Task: estimate the HSE06 result for tetragonal Sc₂Bi₂TeSe in #99 (biaxially strained by +2% in the (100) plane).
Answer: cell volume per atom 26.5 Å^3/atom

Task: estimate the MS1 result for tetragonal MgPtPd₂ in #123.
Answer: cell volume per atom 14.8 Å^3/atom

Q: What does r2SCAN+rVV10 and r2SCAN give for monoclinic Li₂B₂O₄(OH)₄ in #14?
A: The frequency ω of the strongest infrared-active mode is 3434 cm⁻¹, the intensity of the strongest IR band is 3842 km/mol, the sum of IR intensities is 11638 km/mol and the maximum polar LO phonon wavenumber is 3593 cm⁻¹.

Task: estimate the r2SCAN with HSE06 band edges result for the gallium vacancy in monoclinic Ca₂BiGaO₆ in #14 (chemical potentials set by the host's decomposition products) (remark: further charges may be stable).
Answer: defect formation energy of the +2 charge state for E_F at the valence band edge 1.87 eV, defect formation energy of the +1 charge state for E_F at the valence band edge 2.86 eV, defect formation energy of the 0 charge state for E_F at the valence band edge 4.65 eV, defect formation energy of the -1 charge state for E_F at the valence band edge 6.54 eV and defect formation energy of the -3 charge state for E_F at the valence band edge 9.71 eV

Task: estimate the r2SCAN result for monoclinic AgGeTaO₅ in #15.
Answer: 44 component of the elastic stiffness tensor in Voigt notation 18.0 GPa, 55 component of the elastic stiffness tensor in Voigt notation 90.4 GPa, 66 component of the elastic stiffness tensor in Voigt notation 30.5 GPa, 15 component of the elastic stiffness tensor in Voigt notation 27.4 GPa, 25 component of the elastic stiffness tensor in Voigt notation 23.0 GPa and 35 component of the elastic stiffness tensor in Voigt notation -28.3 GPa

Q: What does HSE06 give for KAgCdSe2 in Cmme?
A: The calculated band-gap energy is 2.18 eV.

Q: What does rev-vdW-DF2 give for PtPd2In in P4/mmm?
A: The calculated band-gap energy is 0.00 eV.

Q: What does r2SCAN give for tetragonal Ba₂AgGa₄Al₃ in #115?
A: The L* (CIELAB colour) is 80, the CIELAB a* is -2, the CIELAB b* is 0.00 and the CIE 1976 a,b chroma is 2.

Q: What does r2SCAN+rVV10 give for monoclinic Tl₂BaCaCl₆ in #14?
A: The centre of gravity of the occupied Cl 3p states with respect to the top of the valence band is -1.60 eV.

Q: What does r2SCAN give for tetragonal NdPuZn₂Sb₂O₂ in #99 (remark: 4f levels left out)?
A: The distance to the convex hull is 7 meV/atom, the crystallographic density D_x is 7.99 g/cm^3 and the non-4f contribution to the total magnetic moment is 0.00 μB per formula unit.

Task: estimate the r2SCAN+rVV10 result for monoclinic Rb₆HCl₂F₃ in #12.
Answer: absolute value of the nuclear quadrupole coupling constant of chlorine 2.12 MHz and maximum chlorine nuclear quadrupole resonance (NQR) frequency 1.07 MHz

Q: What does r2SCAN give for triclinic Lu₄Hf₃O₁₂ in #2?
A: The 45 component of the elastic stiffness tensor in Voigt notation is -3.5 GPa, the 46 component of the elastic stiffness tensor in Voigt notation is 2.1 GPa and the 56 component of the elastic stiffness tensor in Voigt notation is 5.7 GPa.

Task: estimate the r2SCAN+U result for triclinic Y₂Co(SO₄)₂(TeO₃)₂ in #2.
Answer: N_V (300 K) 5.3e+20 cm^-3, E(VB) − E(VB−1) in the spin channel of the valence-band maximum 0.07 eV and energy offset to the valence-band maximum of the other spin channel 0.04 eV

Q: What does r2SCAN give for Pd6TeSe in Amm2?
A: The N_4d(E_F) of Pd in states/(eV·Pd atom) is 0.37, the N_5s(E_F) of Te in states/(eV·Te atom) is 0.067, the N_5p(E_F) of Te in states/(eV·Te atom) is 0.42 and the N_4p(E_F) of Se in states/(eV·Se atom) is 0.53.

Task: estimate the r2SCAN with HSE06 band edges result for Al on Si's site in Ca2TiSnSi2O10 in P-1.
Answer: luminescence band width at 300 K for capture of an electron by the defect with charge 0 0.75 eV

Task: estimate the OFR2 result for orthorhombic Ba₂Au₃Ga in #25.
Answer: D(E) averaged from about 0.2 eV below to about 0.2 eV above E_F 0.557 states/eV per atom

Task: estimate the r2SCAN result for hexagonal Ca₂Ni₁₂As₇ in #174.
Answer: elastic shear modulus 45.0 GPa, modulus of elasticity 122 GPa, ν 0.36, crystallographic density D_x 7.59 g/cm^3, bulk modulus of elasticity 143 GPa and Ranganathan–Ostoja-Starzewski anisotropy index 0.26

Q: What does r2SCAN give for tetragonal Zn₄BeS₅ in #119?
A: The cell volume per atom is 18.5 Å^3/atom.

Task: estimate the r2SCAN+rVV10 result for rhombohedral TlTbTe₂ in #166.
Answer: vibrational contribution to the free energy at 50 K 13 meV/atom, vibrational contribution to the free energy at 100 K 3 meV/atom, vibrational contribution to the free energy at 200 K -32 meV/atom, vibrational contribution to the free energy at 298 K -79 meV/atom, vibrational contribution to the free energy at 600 K -269 meV/atom and vibrational contribution to the free energy at 1000 K -580 meV/atom

Q: What does r2SCAN+rVV10 give for triclinic C₁₀H₂F₄O₂S in #2?
A: The calculated E_g (direct) is 3.31 eV.

Q: What does PET-OMAD-S (machine-learned potential) give for tetragonal TiAg₂Zn in #139?
A: The incompressibility is 119 GPa.

Q: What does r2SCAN+rVV10 with HSE06 band edges give for the zinc selenide (110)/HgCdTe₂(100) [zincblende (110)] interface?
A: The VBM of ZnSe relative to HgCdTe₂ is -0.78 eV and the CBM of ZnSe relative to HgCdTe₂ is 1.13 eV.

Task: estimate the MACE-MPA-0 (machine-learned potential) result for ZnHfO3 in R3c (remark: doubtful).
Answer: Voigt–Reuss–Hill shear modulus 86.80 GPa, Young's modulus (Voigt–Reuss–Hill average) 225.4 GPa, ν (Hill average) 0.299, longitudinal wave speed c_L in a polycrystal 6.134 km/s, polycrystalline transverse sound velocity 3.287 km/s and Θ_D (elastic) 476.5 K

Task: estimate the PBEsol result for the (100) surface of Mn2Fe5Al in I4/mmm (7.7 Å film).
Answer: mean NN distance 2.356 Å, separation of the film's two opposite outermost atomic planes 6.222 Å and minimum atomic pair distance r_min 2.299 Å

Task: estimate the r2SCAN result for Ta10Al6B in P-31m.
Answer: calculated band-gap energy 0.00 eV

Q: What does rev-vdW-DF2 give for NbMo3Se8 in P-6m2?
A: The D(E) averaged from about 0.4 eV below to about 0.4 eV above E_F is 0.251 states/eV per atom.

Task: estimate the SevenNet-0 (machine-learned potential) result for tetragonal Y₅CSe₄ in #87.
Answer: enthalpy of formation -1.61 eV atom⁻¹

Q: What does r2SCAN with spin-orbit coupling, self-consistent give for trigonal V₂MnBiPo₂ in #164?
A: The magnetic anisotropy constant K (r²SCAN, self-consistent) is -4.93 MJ/m³ and the self-consistent r2SCAN magnetic anisotropy energy per magnetic atom is -1.523 meV.

Task: estimate the r2SCAN+rVV10 result for the zinc germanium phosphide (101)/rhombohedral barium titanate (112̄0) interface.
Answer: work of separation 0.94 J m-2, smallest cross-interface atomic separation 1.92 Å and interface dipole Δ 0.99 eV

Q: What does r2SCAN+D3(BJ)-ATM give for orthorhombic LuAlO₃ (LuAP) in #74?
A: The lowest Γ-point phonon frequency excluding acoustic modes (imaginary reported as negative) is 89.07 cm⁻¹, the direction-averaged optical dielectric constant is 3.902 and the static refractive index n(0) averaged over directions is 1.975.
Experiment gives LuAlO3 (Pnma) a refractive index of 1.94 (single crystal, at 365 nm, Ce-activated).

Q: What does r2SCAN give for γ-MgH2 in Pbcn?
A: The average electron effective mass is 0.53 m_0.

Q: What does r2SCAN with HSE06 band edges give for interstitial H in MgP2O6 in C2/c (in the growth that favours it most)?
A: The defect formation energy of the +1 charge state for E_F at the valence band edge is -2.45 eV and the defect formation energy of the -1 charge state for E_F at the valence band edge is 6.53 eV.